Simulation summary

Task: estimate the PET-OMat-S (machine-learned potential) result for Mg2YPt2 (#139).
Answer: C44 13.39 GPa, Voigt-Reuss-Hill Poisson ratio ν_VRH 0.391, isotropic aggregate VP 3.702 km/s, S-wave velocity of the polycrystalline material 1.568 km/s and Debye temperature from elastic constants 193.9 K

Q: What does r2SCAN+D3(BJ)-ATM give for Li2TlRhO4 (#10)?
A: The mean electronic dielectric constant ε∞ is 6.150 and the mean long-wavelength refractive index is 2.480.

Q: What does DFT-HSE06 give for Ru substituting for In in glassy O0.5714In0.1429Ga0.1429Zn0.1429 (mean over sites) (remark: this method missed its lab check; a learned potential made the glass)?
A: The +3 → +2 charge transition level above the valence band top, atoms fixed in the relaxed structure of charge state +3 is 1.24 eV, the energy separation from the vertical +3 → +2 level up to the conduction band edge is 1.45 eV, the +2 → +1 charge transition level above the valence band top, atoms fixed in the relaxed structure of charge state +2 is 2.22 eV, the energy separation from the vertical +2 → +1 level up to the conduction band edge is 0.47 eV, the +1 → +2 charge transition level above the valence band top, atoms fixed in the relaxed structure of charge state +1 is 0.41 eV and the energy separation from the vertical +1 → +2 level up to the conduction band edge is 2.28 eV.

Task: estimate the an optimally tuned hybrid with spin-orbit coupling result for Sr3Bi4Sb2O18 (P321).
Answer: theoretical electronic band gap 3.71 eV

Q: What does DFT-r2SCAN give for InSe2 (#63)?
A: The volumetric mass density is 6.11 g/cm^3.

Q: What does DFT-r2SCAN give for a pair made of C substituting for O and F substituting for O in α-quartz silica (remark: C_O–F_O(0) has rearranged away from the named sites; C_O–F_O(-1) has rearranged away from the named sites)?
A: The (0/1−) thermodynamic transition level above the valence band edge is 3.64 eV.

Task: estimate the DFT-r2SCAN result for NbCuZn (#11).
Answer: average QTAIM charge of Nb 0.44 e, average QTAIM charge of Cu -0.21 e and average QTAIM charge of Zn -0.23 e

Q: What does r2SCAN+rVV10 with HSE06 band edges give for Nd on Sn's site in alpha-SnS (Pnma) (in the growth that favours it most) (remark: further charges may be stable)?
A: The E_form at the VBM (q = +1) is 0.25 eV and the E_form at the VBM (q = 0) is 1.42 eV.

Task: estimate the r2SCAN+rVV10 result for Sr2RhSi (#160).
Answer: interband part of Im ε(ω) at a photon energy of 0.5 eV 40, interband part of Im ε(ω) at a photon energy of 0.75 eV 17, interband part of Im ε(ω) at a photon energy of 1 eV 9.0, interband part of Im ε(ω) at a photon energy of 1.25 eV 13, interband part of Im ε(ω) at a photon energy of 1.5 eV 10 and interband part of Im ε(ω) at a photon energy of 2 eV 6.1

Q: What does B3LYP give for CuSO4·5H2O (#2) (on the r2SCAN+rVV10 structure)?
A: The theoretical electronic band gap is 4.41 eV.

Task: estimate the DFT-r2SCAN result for SmRu4Sn6 (#121).
Answer: average QTAIM charge of Sm 1.59 e, average QTAIM charge of Ru -0.81 e and average QTAIM charge of Sn 0.27 e

Task: estimate the DFT-PBEsol result for ordered In0.25Al0.75P0.5Sb0.5 (#8).
Answer: cell volume per atom 25.6 Å3/atom

Task: estimate the PBEsol+DMFT result for Ru3Ir3Co (11-20) (#160) (4.0 Å film).
Answer: maximum PM-phase persistent d-shell moment 0.978 Bohr magnetons, largest instantaneous d-shell magnetic moment 1.707 Bohr magnetons and ratio of the quasiparticle effective mass to the band mass 1.590

Task: estimate the DFT-r2SCAN result for PrNi2As2 (P4/nmm).
Answer: unscreened plasma energy of the conduction electrons 3.93 eV, minimum Drude plasma frequency over polarization directions 3.17 eV, first (lowest) plasmon energy 17.06 eV, solar absorptivity of the opaque material 45 %, daylight transmittance of a 10 nm film 26 % and hyperbolic bandwidth 0.00 eV

Q: What does r2SCAN+U give for Mg4MnO5 (C2/m) (at 300 K)?
A: The Λ_median of heat-carrying phonons is 47 nm, the κ-weighted median phonon speed is 5.2 km/s and the median relaxation time of heat-carrying phonons is 8.4 ps.

Q: What does r2SCAN+rVV10 give for Na3La2YSe6 (#12)?
A: The ΔE(VB1–VB2) is 0.00 eV.

Task: estimate the r2SCAN on a learned potential's paths result for migration of the Cu vacancy in η′-Cu6Sn5 (path: the easiest that leads in all three directions).
Answer: activation energy for migration in all three dimensions 1.34 eV

Task: estimate the DFT-r2SCAN result for Li2CuInF8 (#65).
Answer: energy above the ground-state hull 30 meV per atom, cohesive energy 3.91 eV per atom and volumetric mass density 4.27 g/cm^3

Q: What does G₀W₀@r2SCAN give for 3C-silicon carbide (#216)?
A: The theoretical Eg,dir − Eg (G0W0, no excitonic effects) is 3.45 eV.

Q: What does DFT-r2SCAN give for the 193Ir Mössbauer spectrum of Na2Hg2IrO6 (C2/m)?
A: The Ir isomer shift δ (vs. Ir metal) is 0.70 mm/s.

Q: What does r2SCAN with spin–orbit coupling give for n-type carriers in ordered KTe0.5S1.5 (#14)?
A: The Seebeck coefficient (1e+18 cm⁻³ doping, 600 K) is -667 uV/K, the Seebeck coefficient (1e+19 cm⁻³ doping, 600 K) is -469 uV/K, the Seebeck coefficient (1e+20 cm⁻³ doping, 600 K) is -269 uV/K and the Seebeck coefficient (1e+21 cm⁻³ doping, 600 K) is -57 uV/K.

Task: estimate the r2SCAN+rVV10 result for Ba2GaSe4 (#14).
Answer: shear modulus G 16.7 GPa, elastic modulus 43.2 GPa, Poisson's ratio 0.30, volumetric mass density 5.16 g/cm^3, hydrostatic bulk modulus 35.3 GPa and AU 0.79

Q: What does r2SCAN with HSE06 band edges give for a Ge-on-Te antisite in BaGeTeO6 (#188) (remark: further charges may be stable)?
A: The (1−/2−) thermodynamic transition level above the valence band edge is 2.88 eV and the (1−/2−) thermodynamic transition level below the conduction band edge is 2.07 eV.

Q: What does DFT-r2SCAN give for Ba4PdCu3 (#25)?
A: The zz component of the Pd electric-field-gradient tensor in its principal axis system is 6.89 ×10²¹ V/m², the electric field gradient asymmetry η at the palladium nucleus is 0.61, the Pd quadrupolar coupling magnitude is 110 MHz and the highest zero-field quadrupole resonance frequency of the Pd nuclei is 31.1 MHz.

Q: What does HSE06+D3 give for K2Se2O7 (#15)?
A: The theoretical electronic band gap is 5.55 eV.

Task: estimate the DFT-r2SCAN result for ordered HgGeAs0.5P1.5 (#5).
Answer: average phonon frequency of the Hg atoms 62 cm-1, average phonon frequency of the Ge atoms 187 cm-1, average phonon frequency of the As atoms 178 cm-1 and average phonon frequency of the P atoms 291 cm-1

Q: What does DFT-HSE06 give for I substituting for Te in BaY2Te4 (#62) (site 4c at 0.37 0.25 0.53)?
A: The (1+/0) thermodynamic transition level above the valence band edge is 1.38 eV and the (1+/0) thermodynamic transition level below the conduction band edge is 0.03 eV.

Task: estimate the DFT-r2SCAN result for ScCoGa3 (#221) (remark: metallic, and in good metals electrons carry most of the heat).
Answer: B/G ratio 1.69, longitudinal sound velocity vL 5.26 km/s, transverse wave speed cT 3.02 km/s, mean acoustic wave velocity 3.36 km/s, TD 405 K and glass limit of κ_lat 1.0 W/m·K

Task: estimate the DFT-r2SCAN result for IrGa (#12).
Answer: (ρλ)_max (worst transport axis) 13.8 ×10⁻¹⁶ Ω m²

Task: estimate the DFT-r2SCAN result for Y3Ni2PdAl3 (#189).
Answer: zz component of the Y electric-field-gradient tensor in its principal axis system -2.34 ×10²¹ V/m², electric field gradient asymmetry η at the yttrium nucleus 0.75, zz component of the Ni electric-field-gradient tensor in its principal axis system 7.24 ×10²¹ V/m², electric field gradient asymmetry η at the nickel nucleus 0.00, Ni quadrupolar coupling magnitude 28.4 MHz and highest zero-field quadrupole resonance frequency of the Ni nuclei 14.2 MHz

Q: What does r2SCAN+rVV10 give for Sc2AgHg (#225)?
A: The enthalpy of formation is -0.41 eV per atom.

Task: estimate the r2SCAN+rVV10 with HSE06 band edges result for a Se monovacancy in HgIn4As4Se (#160) (in the growth that favours it most) (remark: further charges may be stable).
Answer: E_form at the VBM (q = +2) 0.90 eV and E_form at the VBM (q = 0) 1.18 eV